formula & space group & functional & result \\
\hline
UV2O6 & P-31m & r²SCAN & volume of the conventional unit cell (Z = 1) 103.0 Å³ \\
CsCuTe & P63/mmc & r²SCAN & volume of the conventional unit cell 202.0 Å³; number of formula units Z 2 \\
Sn2Ta2SSe7 & P3m1 & rev-vdW-DF2 & volume of the conventional unit cell 285.1 Å³; number of formula units Z 1; volume per atom 23.75 Å³ \\
B2 RbBr & - & r²SCAN & volume of the conventional unit cell 70.37 Å³; number of formula units Z 1 \\